Computed values

compound & symmetry & theory & energy above hull [meV/atom] & cohesive energy [eV/atom] & states at Fermi level [per eV per atom] & unenhanced Sommerfeld coefficient [mJ/(mol K²)] & density [g/cm³] & formation energy with spin-orbit coupling [eV/atom] \\
\hline
Pb2OsO5 & Immm, no. 71 & DFT-r2SCAN & 0.0 & 4.71 & 0.38 & 7.12 & 9.94 & -1.148 \\